First-principles data

Rb₂Nb(IO₃)₆ (R-3, No. 148) was studied in r2SCAN meta-GGA, where its absolute value of the spin moment μ_S at the Nb site (SOC included) equals 0.41 μ_B and its total spin magnetization with SOC equals 0.99 μB per formula unit.